1. YScO3 (yttrium scandate) (space group Imma): DFT-HSE06 ε_inf 4.06, real part of the refractive index 2.02, birefringence Δn 0.051, below-gap reflectance 0.113, electronic polarizability 7.54 Å³ per formula unit
2. C6H14Mn2N2O10P2 (space group P21/c): DFT-HSE06 calculated E_gap 3.83 eV